DFT results

At the r2SCAN level, a (001) slab of calcium pyroborate in P2₁/c, #14 (top layer O, then Ca) shows an outward displacement of the outermost O atoms relative to the slab centre of -0.41 angstrom. At the r2SCAN level, a (100) slab of niobium nickel phosphide Nb₂NiP in P2₁/m, #11 (top layer NiP, then 2 Nb) shows an outward displacement of the outermost Ni atoms relative to the slab centre of -0.16 angstrom and an outward displacement of the outermost P atoms relative to the slab centre of -0.08 angstrom. At the r2SCAN level, a (001) slab of barium palladium oxide BaPd₂O₃ in I4₁/amd, #141 (top layer half a layer of Pd, then BaO₃) shows an outward displacement of the outermost Pd atoms relative to the slab centre of -0.41 angstrom. At the r²SCAN+rVV10 level, a (0001) slab of Ag1 P2 S6 Sc1 in P-31c, #163 (top layer 3 S, then P) shows an outward displacement of the outermost S atoms relative to the slab centre of 0.02 angstrom. At the r2SCAN level, a (130) slab of Cl2 Hg5 O4 in Ibam, #72 (top layer Cl, then HgO₂) shows an outward displacement of the outermost Cl atoms relative to the slab centre of -0.21 angstrom. At the r²SCAN+rVV10 level, the (112) surface of GaAlSb2 in P-4m2 (ending in GaAlSb2 over GaAlSb2) shows an outward displacement of the outermost Sb atoms relative to the slab centre of 0.27 angstrom, an outward displacement of the outermost Ga atoms relative to the slab centre of -0.52 angstrom and an outward displacement of the outermost Al atoms relative to the slab centre of -0.51 angstrom. According to r2SCAN, a (001) slab of calcium ruthenium germanide CaRu₂Ge₂ in I4/mmm, #139 (top layer half a layer of Ca, then Ge) has an outward displacement of the outermost Ca atoms relative to the slab centre of -0.37 angstrom. At the r2SCAN level, a (100) slab of scandium zirconium oxide Sc₂ZrO in Cmmm, #65 (top layer Sc₂ZrO, then Sc₂ZrO) shows an outward displacement of the outermost Sc atoms relative to the slab centre of 0.00 angstrom, an outward displacement of the outermost O atoms relative to the slab centre of 0.13 angstrom and an outward displacement of the outermost Zr atoms relative to the slab centre of -0.14 angstrom. According to r2SCAN, a (10-12) slab of intermetallic Sc₃Mg₂In in P-3m1, #164 (top layer Sc₃Mg₂In, then Sc₃Mg₂In) has an outward displacement of the outermost Mg atoms relative to the slab centre of 0.10 angstrom and an outward displacement of the outermost In atoms relative to the slab centre of -0.05 angstrom. According to r²SCAN+U, a (010) slab of strontium vanadium oxide SrV₄O₁₀ in P-1, #2 (top layer VO₂, then O) has an outward displacement of the outermost O atoms relative to the slab centre of 0.33 angstrom and an outward displacement of the outermost V atoms relative to the slab centre of -0.14 angstrom. According to r²SCAN+rVV10, a (010) slab of Ag1 In1 S1 Te1 in Cc, #9 (top layer InTeS, then Ag) has an outward displacement of the outermost Te atoms relative to the slab centre of 0.09 angstrom, an outward displacement of the outermost S atoms relative to the slab centre of 0.26 angstrom and an outward displacement of the outermost In atoms relative to the slab centre of -0.61 angstrom. According to r2SCAN, the (100) surface of Cs3NpO4(OH)2·3H2O in C2/c (ending in half a plane of CsO over H) has an outward displacement of the outermost O atoms relative to the slab centre of -0.17 angstrom and an outward displacement of the outermost Cs atoms relative to the slab centre of -0.36 angstrom.